crystal; space group; case; theory; highest power factor over relaxation time (300 K) [×10¹⁰ W/(m K² s)]; highest power factor over relaxation time (600 K) [×10¹⁰ W/(m K² s)]; highest power factor over relaxation time (900 K) [×10¹⁰ W/(m K² s)]
ZnInAlTe3Se; #1; conduction-band electrons; HSE06 with spin–orbit coupling; 7.6; 23; 39